{"formula": "lanthanum indium oxide LaInO", "sg": "P4/nmm, tetragonal", "xc": "HSE", "unit-cell volume (6 atoms) [Å³]": 143.9}
{"formula": "Ti-V-Ga compound Ti2V2Ga", "sg": "C2/m, monoclinic", "xc": "r²SCAN", "unit-cell volume [Å³]": 153.6, "number of atoms in the cell": 10}
{"formula": "Li2Mn2OSe2", "sg": "I4/mmm", "xc": "r2SCAN+rVV10", "unit-cell volume (14 atoms) [Å³]": 229.0, "volume per atom [Å³]": 16.36}
{"formula": "Ca6N2Te3", "sg": "R-3c, rhombohedral", "xc": "r2SCAN+rVV10", "unit-cell volume (hexagonal axes, Z = 6) [Å³]": 1622}
{"formula": "barium tin germanide BaSnGe", "sg": "P2/c, monoclinic", "xc": "PET-OMat-S (machine-learned potential)", "unit-cell volume [Å³]": 392.5, "number of atoms in the cell": 12}
{"formula": "K2MoO2S2 (potassium dioxodithiomolybdate)", "sg": "C2/c, monoclinic", "xc": "GGA-PBEsol", "unit-cell volume (28 atoms) [Å³]": 640.9, "volume per atom [Å³]": 22.89}
{"formula": "Hg2O", "sg": "Pn-3m", "xc": "LDA", "unit-cell volume (Z = 2) [Å³]": 131.1}
{"formula": "RbKPbSnBr2Cl4", "sg": "P2_1/m, monoclinic", "xc": "r2SCAN+rVV10", "unit-cell volume (20 atoms) [Å³]": 597.8}
{"formula": "lithium lutetium telluride LiLuTe2", "sg": "P-42_1m, tetragonal", "xc": "r2SCAN+rVV10", "unit-cell volume [Å³]": 226.8, "number of atoms in the cell": 8}
{"formula": "LaInBi2", "sg": "P21/m", "xc": "r²SCAN", "unit-cell volume [Å³]": 254.7, "number of formula units Z": 2}
{"formula": "SiF4 (silicon(IV) fluoride)", "sg": "C2/c, monoclinic", "xc": "PET-OMAD-S+D3(BJ) (machine-learned potential)", "remark": "doubtful: it relaxed to a cell whose proportions differ from the given one's by over 8%", "unit-cell volume (Z = 4) [Å³]": 299.7}
{"formula": "In-Sn compound In3Sn2", "sg": "P-3m1, trigonal", "xc": "HSE03", "unit-cell volume (5 atoms) [Å³]": 146.1}